When OsMn2Al3 (P4/mmm) is calculated with WC, the calculated band gap is 0.00 eV.
When InNb₆Ru (Pm-3) is calculated with r²SCAN, the reflectance at 450 nm is 61 %, the reflectance at 550 nm is 65 %, the reflectance at 633 nm is 68 % and the reflectance at 650 nm is 69 %.
When selenium tetrafluoride (P2₁2₁2₁) is calculated with r2SCAN+rVV10, the average Bader volume of Se is 12.2 Å^3 and the average Bader volume of F is 15.0 Å^3.
We ran r²SCAN on Ag₂MnZn₄ (Cmmm) and found that its main component Vzz of the EFG tensor at Mn is 1.04 ×10²¹ V/m², its Mn-site field-gradient asymmetry parameter is 0.16, its magnitude of e²qQ/h at the Mn site is 8.33 MHz, its highest Mn NQR frequency is 2.49 MHz, its main component Vzz of the EFG tensor at Ag is -2.44 ×10²¹ V/m² and its Ag-site field-gradient asymmetry parameter is 0.39.
When GeNiO₃ (R-3) is calculated with r²SCAN, the density is 6.21 g/cm^3, the energy relative to competing phases is 28 meV per atom and the cohesive energy is 4.98 eV per atom.
When hole carriers in mullite-type AlBO₄Pb is calculated with HSE06+SOC, the S at carrier concentration 1e+18 cm⁻³ and T = 900 K is 671 μV/K, the S at carrier concentration 1e+19 cm⁻³ and T = 900 K is 473 μV/K, the S at carrier concentration 1e+20 cm⁻³ and T = 900 K is 278 μV/K and the S at carrier concentration 1e+21 cm⁻³ and T = 900 K is 108 μV/K.
When tungsten sulfoselenide(0001) surface (P-3m1) (S termination above W, S and Se) is calculated with r2SCAN+rVV10, the outward relaxation of surface S atoms relative to the slab center is 0.00 Å.
When Ni₃Sr₃Zn (Cmcm) is calculated with r²SCAN, the calculated band gap is 0.00 eV.
When BaCsNpO₄ (I4mm) is calculated with r2SCAN+U, the main component Vzz of the EFG tensor at Cs is -2.98 ×10²¹ V/m², the Cs-site field-gradient asymmetry parameter is 0.09, the magnitude of e²qQ/h at the Cs site is 0.247 MHz, the highest Cs NQR frequency is 0.053 MHz, the main component Vzz of the EFG tensor at Ba is -2.57 ×10²¹ V/m² and the Ba-site field-gradient asymmetry parameter is 0.01.
When Be₄Co₃Pt(001) surface (P4/mmm) is calculated with r²SCAN, the surface energy γ is 2.37 J m⁻².
When MnTa₂ (P2₁/m) is calculated with HISS, the atomic volume is 15.7 Å3/atom.
When Ti3Ir2CuGaAl2 (Amm2) is calculated with r²SCAN, the net spin magnetisation including spin-orbit coupling is 0.12 μB per formula unit.